First-principles data

Ba4CaSn3O12 (Im-3m) by DFT-r2SCAN -> unit cell volume (Z = 2) 600.4 Å³
Fe12Ir2AlSn (P2/m) by DFT-HSE06 -> volume of the unit cell (16 atoms) 213.7 Å³
LiPtSi (No. 216) by AM05 -> volume of the unit cell 185.0 Å³, number of formula units Z 4, volume per atom 15.41 Å³
Ce4N4Te3 (No. 38) by DFT-r2SCAN -> unit-cell volume (22 atoms) 474.5 Å³
GaAlP2 (Pmc21) by PET-OMat-S (machine-learned potential) -> volume of the conventional unit cell 167.2 Å³, number of formula units Z 2, volume per atom 20.90 Å³
CuAl2O4H (No. 31) by r²SCAN+D4 -> cell volume V (Z = 2) 140.2 Å³
NpLi4O5 (No. 87) by r²SCAN+U -> volume of the unit cell (Z = 2) 195.8 Å³
TmAgS2 (I41md) by DFT-HSE06 -> volume of the conventional unit cell 343.0 Å³, number of atoms in the cell 16
ScRhB (P2/m) by DFT-r2SCAN -> volume of the unit cell 464.0 Å³, number of formula units Z 12, volume per atom 12.89 Å³
GaAlSb2 (No. 115) by DFT-PBE -> unit cell volume 121.6 Å³, number of atoms in the cell 4
Pd3Zn (I4/mmm) by DFT-r2SCAN -> cell volume (Z = 2) 116.3 Å³
ReAsO6 (R-3) by DFT-r2SCAN -> unit cell volume (hexagonal axes) 257.0 Å³, number of formula units Z 3, volume per atom 10.71 Å³